With r2SCAN, we obtain for K4CdNp3O12 (Im-3m) an energy of formation of -2.69 eV/atom.
Calculations on Sc3AlC3 (Pnma) with r2SCAN yield an energy of formation of -0.60 eV/atom.
With r2SCAN, we obtain for TiSiO4 (P2/c) an energy of formation of -3.09 eV/atom.
With r2SCAN+rVV10, we obtain for anti-ThCr2Si2-type La2BiO2 an energy of formation of -2.96 eV/atom.
Calculations on Sc2Ga3AlN6 (Cmmm) with HSE06 yield an energy of formation of -0.86 eV/atom.
Calculations on AuSiAs (C2) with r2SCAN yield an energy of formation of -0.13 eV/atom.
Calculations on ZnSiSb2 (I-42d) with HSEsol yield an energy of formation of -0.02 eV/atom.
Calculations on RbCu2OsCl8 (P-1) with r2SCAN+rVV10 yield an energy of formation of -0.99 eV/atom.
Calculations on NbSe (P-6m2) with HSE06 yield an energy of formation of -0.69 eV/atom.
With r2SCAN, we obtain for YAu2Si2 (I4/mmm) an energy of formation of -0.60 eV/atom.
With r2SCAN+rVV10, we obtain for a random solid solution of Zn0.364Pb0.636S (Fm-3m) (remark: The cell didn't keep the structure that is given, since its atoms moved up to 1.4 Å from their sites, so its values are those of a distorted form) an energy of formation of -0.65 eV/atom.
Calculations on Ba4Ga4SnSe12 (P-421c) with r2SCAN yield an energy of formation of -1.39 eV/atom.